First-principles data

Calculations on C9H11Cl2NO2 (#12) with r2SCAN+rVV10 yield a bulk over shear modulus of 1.95, a longitudinal sound speed of 3.46 km/s, a transverse sound speed of 1.91 km/s, a mean sound speed of 2.13 km/s, a Debye temperature of 301 K and a minimum lattice thermal conductivity of 0.92 W/(m K).

With r2SCAN+rVV10, we obtain for Y6WBi2 (#189) (remark: metallic, and in good metals electrons carry most of the heat) a bulk over shear modulus of 1.61, a longitudinal sound speed of 3.91 km/s, a transverse sound speed of 2.28 km/s, a mean sound speed of 2.53 km/s, a Debye temperature of 246 K and a minimum lattice thermal conductivity of 0.50 W/(m K).